HSE06+BSE predicts that LiO (P42/mnm) (at 20 GPa) has a binding energy of the first direct exciton of 3.511 eV.
HSE06+BSE predicts that MgVO3 (Cmcm) (-3% biaxial strain in the (010) plane, other dimensions held) has a binding energy of the first direct exciton of 3.227 eV and a photon energy of the first optically allowed exciton resonance of 2.754 eV.
HSE06+BSE gives SrBi2PbO6 (R3) (on the lattice of SrBi2TiO6) a binding energy of the first direct exciton of 0.648 eV, a photon energy of the first optically allowed exciton resonance of 2.586 eV and an optical absorption threshold at 10 per micron of 2.759 eV.
HSE06+BSE predicts that ZrTiSi2O8 (I-4m2) (1 + 1 superlattice) has a binding energy of the first direct exciton of 0.624 eV, a photon energy of the first optically allowed exciton resonance of 3.851 eV and a n at 589 nm including e–h interaction of 2.213.
HSE06+BSE predicts that HfSrF6 (#166) (lattice fixed to that of SrTiF6) has a binding energy of the first direct exciton of 2.459 eV, a photon energy of the first optically allowed exciton resonance of 7.290 eV and a n at 589 nm including e–h interaction of 1.625.
HSE06+BSE predicts that As2SO2 (#5) (+4.5% biaxial strain parallel to (001), zero out-of-plane strain) has a binding energy of the first direct exciton of 0.754 eV, a photon energy of the first optically allowed exciton resonance of 3.132 eV and a n at 589 nm including e–h interaction of 2.388.
HSE06+BSE predicts that M'-YTaO4 (P2/c) has a binding energy of the first direct exciton of 1.130 eV, a photon energy of the first optically allowed exciton resonance of 5.499 eV and a n at 589 nm including e–h interaction of 2.183.
HSE06+BSE predicts that MgC2 (C2/m) has a binding energy of the first direct exciton of 0.671 eV and a n at 589 nm including e–h interaction of 2.182.
HSE06+BSE predicts that Ta2AlYO8 (#3) has a binding energy of the first direct exciton of 1.028 eV, a photon energy of the first optically allowed exciton resonance of 4.496 eV, a reflectivity at 589 nm of 13.26 % and a RI at 589 nm of 2.145.